LaPdF6 (space group P-1)
functional: hybrid DFT (HSE06)
largest absolute integrated magnetization in any Pd atomic sphere: 0.63 μ_B

IrBa6S2I3 (space group C2/m, #12)
functional: hybrid DFT (HSE06)
largest absolute integrated magnetization in any Ir atomic sphere: 0.14 μ_B

Ga4Mn3LaO12 (space group Im-3, #204)
functional: hybrid DFT (HSE06)
largest absolute integrated magnetization in any Mn atomic sphere: 3.36 μ_B

CaNi(SeO4)2 (space group R-3)
functional: hybrid DFT (HSE06)
largest absolute integrated magnetization in any Ni atomic sphere: 1.75 μ_B